Computed values

crystal, space group, theory, result
AlB2-type tungsten diboride, -, HSE06, volume of the conventional unit cell 26.03 Å³; number of formula units Z 1
thortveitite (scandium disilicate), "C2/m, No. 12", r2SCAN, volume of the conventional unit cell 253.1 Å³; number of atoms in the cell 22
Ru2PO5, I41/amd, r2SCAN, volume of the conventional unit cell 365.8 Å³; number of formula units Z 4
CuLiO2, "C2/m, No. 12", PBE, volume of the conventional unit cell 78.56 Å³; number of atoms in the cell 8
PbCu2Te3, "Cm, No. 8", PBEsol, volume of the conventional unit cell (Z = 2) 347.1 Å³; volume per atom 28.92 Å³
α-copper gallium oxide, -, r2SCAN, volume of the conventional unit cell (hexagonal axes) 130.7 Å³; number of atoms in the cell 12
cubic double perovskite lead scandium tantalate, -, SevenNet-l3i5 (machine-learned potential), volume of the conventional unit cell (Z = 4) 552.4 Å³
MoZrTi2Si4, "Pm, No. 6", LDA, volume of the conventional unit cell (Z = 1) 117.2 Å³